[vdW-DF-C09] MgVO2 (#12), Y_Mg center, 1 in 8 (remark: doubtful: it includes the strain energy of another functional's geometry): ΔE_sub = 0.6 eV
[HSE06] LaRhBN (P4/nmm), Gd substituting for La, 1 in 8: ΔE_sub = 0.1 eV
[r2SCAN] NbRu2Al (Fm-3m), Ag substituting for Al, 1 in 8: ΔE_sub = 3.6 eV
[r2SCAN] ScZrF6 (#225), Lu_Zr center, 1 in 4: ΔE_sub = -2.9 eV
[PBEsol] perovskite GdCrO3, N_O center (4-fold site), 1 in 24 (remark: not the ground state): ΔE_sub = 3.4 eV
[AM05] MoRu3Al2 (#123), Zn_Al center, 1 in 8 (remark: doubtful: it includes the strain energy of another functional's geometry): ΔE_sub = 1.6 eV
[HSE06] B11 TiAu (P4/nmm), Al substituting for Ti, 1 in 16: ΔE_sub = 0.3 eV
[PET-OMat-S (machine-learned potential)] fct CoPt, Be_Co center, 1 in 16: ΔE_sub = -0.7 eV
[r2SCAN] Ba2Se3 (#109), As_Se center (5-fold site), 1 in 18: ΔE_sub = 1.6 eV
[PBEsol] In3GaP3As (#38), Zn_Ga center, 1 in 4: ΔE_sub = 0.8 eV
[r2SCAN+D3(BJ)-ATM] alpha-PbO2-type GeO2, Na_Ge center, 1 in 16: ΔE_sub = 7.4 eV
[r2SCAN] YCoF5 (C2/c), S substituting for F (2-fold site), 1 in 20: ΔE_sub = 4.8 eV